Within r2SCAN, hexagonal Cl3 La4 N1 S3 (P6₃mc, No. 186) (T/K = 300) is found to have a frequency below which heat is carried in 100 nm grains (50%) of 39 cm-1 and a frequency below which heat is carried in 100 nm grains (90%) of 245 cm-1.